{"formula": "La2CoAg", "sg": "P21/m", "xc": "r2SCAN+rVV10", "conventional cell volume (8 atoms) [Å³]": 202.2}
{"formula": "Sn3S4Se2", "sg": "No. 8", "xc": "HSE06+D3(BJ)", "cell volume V (18 atoms) [Å³]": 408.9, "volume per atom [Å³]": 22.72}
{"formula": "ordered In2.5Ga0.5NAs2", "sg": "No. 8", "xc": "r2SCAN", "unit-cell volume [Å³]": 547.4, "number of atoms in the cell": 24, "volume per atom [Å³]": 22.81}
{"formula": "Ca3Pd4Bi2", "sg": "C2/m", "xc": "r2SCAN+SOC", "unit cell volume [Å³]": 425.1, "number of atoms in the cell": 18}
{"formula": "Co2Ga3", "sg": "No. 164", "xc": "r2SCAN", "cell volume V [Å³]": 67.30, "number of atoms in the cell": 5}
{"formula": "Ti2NiAs", "sg": "No. 11", "xc": "r2SCAN+rVV10", "conventional cell volume [Å³]": 117.7, "number of formula units Z": 2, "volume per atom [Å³]": 14.71}
{"formula": "Cu2S", "sg": "No. 129", "xc": "r2SCAN+rVV10", "conventional cell volume [Å³]": 102.6, "number of atoms in the cell": 6}
{"formula": "FeIn2", "sg": "Fmmm", "xc": "HSE06", "remark": "not the ground state", "unit cell volume [Å³]": 492.6, "number of formula units Z": 8}
{"formula": "ZrIrAl", "sg": "P-62m", "xc": "r2SCAN", "unit cell volume [Å³]": 156.1, "number of atoms in the cell": 9}
{"formula": "Pb2TiNbO6", "sg": "No. 38", "xc": "MACE-MPA-0 (machine-learned potential)", "remark": "doubtful: it relaxed to a cell whose proportions differ from the given one's by over 8%", "unit cell volume (Z = 2) [Å³]": 288.0, "volume per atom [Å³]": 14.40}
{"formula": "Li2C3", "sg": "C2/m", "xc": "LDA", "unit cell volume [Å³]": 182.6, "number of formula units Z": 4, "volume per atom [Å³]": 9.130}
{"formula": "HfAu2Ga", "sg": "No. 123", "xc": "HSE06", "unit cell volume [Å³]": 73.38, "number of atoms in the cell": 4}
{"formula": "Sc3Pd2Hg", "sg": "P4/mmm", "xc": "PET-OMat-S (machine-learned potential)", "volume of the unit cell [Å³]": 116.8, "number of formula units Z": 1}
{"formula": "CdHg3Te4", "sg": "No. 115", "xc": "PET-MAD-S 1.6 (machine-learned potential)", "cell volume V [Å³]": 283.6, "number of formula units Z": 1}
{"formula": "SrI2·6H2O", "sg": "No. 150", "xc": "r2SCAN+rVV10", "cell volume [Å³]": 263.8, "number of formula units Z": 1}
{"formula": "PdAu4Cu3Sn4", "sg": "No. 12", "xc": "LDA", "cell volume V [Å³]": 418.2, "number of atoms in the cell": 24, "volume per atom [Å³]": 17.42}